Calculated properties

Ba4PdTi2O10 (Cmce), at 600 K by r2SCAN meta-GGA => 3rd-order/2nd-order force ratio in percent for thermal displacements with classical statistics 22, Γ_4ph as a percentage of Γ_total for heat-carrying phonons 22, tunnelling contribution as a percentage of thermal conductivity 48
MgV4O10 (P-1), at 600 K by r2SCAN+U => 3rd-order/2nd-order force ratio in percent for thermal displacements with classical statistics 20, Γ_4ph as a percentage of Γ_total for heat-carrying phonons 9, tunnelling contribution as a percentage of thermal conductivity 16
PtIn8O8 (Fm-3m), at 300 K by r2SCAN meta-GGA => 3rd-order/2nd-order force ratio in percent for thermal displacements with classical statistics 18, Γ_4ph as a percentage of Γ_total for heat-carrying phonons 5, tunnelling contribution as a percentage of thermal conductivity 4
MgPd₂Sb₂Zr (I4̄2d, tetragonal), T = 300 K by r2SCAN meta-GGA => 3rd-order/2nd-order force ratio in percent for thermal displacements with classical statistics 16, Γ_4ph as a percentage of Γ_total for heat-carrying phonons 4, tunnelling contribution as a percentage of thermal conductivity 2
perovskite CaCsF₃, T = 300 K by r2SCAN meta-GGA => 3rd-order/2nd-order force ratio in percent for thermal displacements with classical statistics 22, Γ_4ph as a percentage of Γ_total for heat-carrying phonons 18, tunnelling contribution as a percentage of thermal conductivity 10
As₂Ca₂OSr₂ (I4/mmm, tetragonal), T = 300 K by r2SCAN+rVV10 => 3rd-order/2nd-order force ratio in percent for thermal displacements with classical statistics 15, Γ_4ph as a percentage of Γ_total for heat-carrying phonons 12, tunnelling contribution as a percentage of thermal conductivity 3
marcasite-type P₂Ru, T = 600 K by r2SCAN meta-GGA => 3rd-order/2nd-order force ratio in percent for thermal displacements with classical statistics 16, Γ_4ph as a percentage of Γ_total for heat-carrying phonons 4, tunnelling contribution as a percentage of thermal conductivity 1
Al₂S₄Sr (Cccm, orthorhombic), T = 300 K by r2SCAN meta-GGA => 3rd-order/2nd-order force ratio in percent for thermal displacements with classical statistics 16, Γ_4ph as a percentage of Γ_total for heat-carrying phonons 9, tunnelling contribution as a percentage of thermal conductivity 4
Cu2Ga2Se3S (C2), at 300 K by r2SCAN meta-GGA => 3rd-order/2nd-order force ratio in percent for thermal displacements with classical statistics 21, Γ_4ph as a percentage of Γ_total for heat-carrying phonons 13, tunnelling contribution as a percentage of thermal conductivity 1
CsAlF4·2H2O (C2/c), at 300 K by r2SCAN meta-GGA => 3rd-order/2nd-order force ratio in percent for thermal displacements with classical statistics 20
NbS₃-I, T = 300 K by r2SCAN+rVV10 => 3rd-order/2nd-order force ratio in percent for thermal displacements with classical statistics 15, Γ_4ph as a percentage of Γ_total for heat-carrying phonons 11, tunnelling contribution as a percentage of thermal conductivity 1
MgO₆PdPt₂ (Cmmm, orthorhombic), T = 600 K by r2SCAN meta-GGA => 3rd-order/2nd-order force ratio in percent for thermal displacements with classical statistics 17, Γ_4ph as a percentage of Γ_total for heat-carrying phonons 14, tunnelling contribution as a percentage of thermal conductivity 3